HSE03 run on Zr₂Ir₂InAl (No. 187) finished: computed band gap = 0.00 eV
hybrid DFT (HSE06) run on (Bi₀.₂₅Sb₀.₇₅)₂MgO₆ (No. 136), substitutionally disordered alloy finished: computed band gap = 2.25 eV
hybrid DFT (HSE06) run on Na₂MnHf₂Se₆ (No. 12) finished: computed band gap = 1.91 eV
hybrid DFT (HSE06) run on manganese(II) hexacyanoruthenate(II) (No. 162) finished: computed band gap = 4.54 eV